DFT results

HSE06 with spin–orbit coupling gives ordered MoTe1.5Se0.5 in P3m1, #156 an intrinsic Seebeck coefficient at 600 K of -256 μV/K and an intrinsic Seebeck coefficient at 900 K of -183 μV/K.
DFT (PBEsol) predicts that Mn4TiTa in F-43m, #216 has a formation enthalpy of -0.3 eV per atom.
EAM (force field) predicts that Al10WTi in P312, #149 (+0.5% biaxial strain in the (0001) plane) has a volume of 17 Å³ per atom.
AM05 gives Ge4Sn2Te3Se3 in C2/m, #12 (remark: doubtful: it includes the strain energy of another functional's geometry) a formation enthalpy of -0.2 eV per atom.
r²SCAN+rVV10 on a learned potential's paths gives migration of the Se interstitial in sphalerite-type CdSe (path: the easiest) an activation energy for migration of 0.22 eV.
DFT (PBEsol) gives Zr2TaMn3 in P4/mmm a formation enthalpy of -0.1 eV per atom.
r2SCAN meta-GGA predicts that the (001) surface of EuAl3(BO3)4 in C2 (ending in O over O and B, from the bulk band edges) has an E_vac − E_VBM of 7.1 eV.
r2SCAN meta-GGA predicts that Mo3InLiK2O12 in P21, #4 has a second-order elastic constant C44 of 27.1 GPa, a second-order elastic constant C55 of 16.8 GPa, a second-order elastic constant C66 of 23.4 GPa, a second-order elastic constant C15 of 5.5 GPa, a second-order elastic constant C25 of 5.7 GPa and a second-order elastic constant C35 of 7.7 GPa.
r2SCAN meta-GGA gives W4Nb4Ta in I4/mmm, #139 a mean Bader atomic volume of tantalum of 15.2 Å^3, a mean Bader atomic volume of niobium of 15.6 Å^3 and a mean Bader atomic volume of tungsten of 18.7 Å^3.
r2SCAN meta-GGA predicts that Ti substituting for Sc in ScInN2 in Pmc21 (1 in 8) has a substitutional energy of 1.0 eV.
r²SCAN+rVV10 predicts that C17H19NO2 in P21 has a bulk modulus K of 12 GPa.
r²SCAN+rVV10 gives Bi8W7Se6S20 in P3 a formation enthalpy of -0.7 eV per atom.
r2SCAN meta-GGA predicts that TaZrC in P3m1 (on the lattice of HfZrC) has an electronic DOS in a window of about ±0.2 eV centered on the Fermi energy of 1.077 states/eV per atom, a Fermi velocity averaged over the Fermi surface of 2.484 10⁵ m/s, an intraband plasma frequency ωp (isotropic average) of 3.947 eV, an unscreened plasma energy in the basal plane of 3.878 eV, a Drude plasma frequency for light polarized along c of 4.081 eV and a (ρλ)_avg over directions of 9.453 10⁻¹⁶ Ω m².
HSE06+BSE predicts that ZrZnF6 in P-31c, #163 has a binding energy E_bind of the lowest momentum-direct exciton of 2.240 eV, a lowest dipole-allowed exciton energy of 6.271 eV and a n(589 nm) with excitonic effects of 1.568.
MACE-MPA-0 (machine-learned potential) gives SnCs2H6 in P-3m1, #164 a bulk modulus K of 14 GPa.
r²SCAN with spin–orbit coupling predicts that SrTeS2 in C2/c, #15 (remark: The undoped crystal's own electrons and holes change the coefficient by 10 μV/K or more up to 10¹⁹ per cm³ at 900 K, and the second set's often at heavier doping and lower temperature too. Those values, of which some even have their sign reversed, hang on the gap, and on giving electrons and holes the same relaxation time. r2SCAN usually makes a gap too narrow. HSE06 gives these bands a gap of 1.45 eV) has a ratio of electrical conductivity to relaxation time at 600 K without doping of 0.0022 ×10¹⁸ per Ω m s and a ratio of electrical conductivity to relaxation time at 900 K without doping of 0.074 ×10¹⁸ per Ω m s.
r²SCAN+U predicts that NiMgBaF6 in P-31c, #163 has a formation enthalpy of -3.4 eV per atom.
r2SCAN meta-GGA gives In4S5 in I4/m a shear modulus μ of 32 GPa and a modulus of elasticity of 83 GPa.
r²SCAN with spin–orbit coupling predicts that holes in NdBr3 in Cmcm has a thermopower S with 1e+18 carriers/cm³ at 600 K of 612 μV/K, a thermopower S with 1e+19 carriers/cm³ at 600 K of 415 μV/K, a thermopower S with 1e+20 carriers/cm³ at 600 K of 226 μV/K and a thermopower S with 1e+21 carriers/cm³ at 600 K of 84 μV/K.
r2SCAN meta-GGA predicts that Rh4NiCo in C2/m, #12 has a Fermi-level DOS projected onto Co 3d orbitals (per eV per Co atom) of 1.01, a Fermi-level DOS projected onto Ni 3d orbitals (per eV per Ni atom) of 0.88 and a Fermi-level DOS projected onto Rh 4d orbitals (per eV per Rh atom) of 1.35.
r²SCAN+rVV10 gives InLiCs2Br6 in R-3m, #166 an energy offset between the first and second valence bands of 0.00 eV.
r²SCAN+D3(BJ) gives a freestanding sheet of gamma′-GaSe (2 layers) a cleaving energy of 0.3 J m⁻².
r2SCAN meta-GGA gives the Sc2Sb (1 1 0) surface in P4/nmm, #129 (terminated by half a layer of Sc, with ScSb beneath) an outward shift δz of outer Sc atoms with respect to mid-slab of -0.05 Å.
r2SCAN meta-GGA gives Cr2SiB2 in Cmmm an unscreened Drude plasma frequency ħω_p of 3.13 eV, a minimum unscreened ħω_p over polarizations of 2.39 eV, a solar absorptance of an opaque sample of 47 %, a visible transmittance T_vis at a film thickness of 10 nm of 15 %, a width of the hyperbolic region of 0.00 eV and a mean imaginary part of the interband dielectric function from 800 to 2500 nm of 20.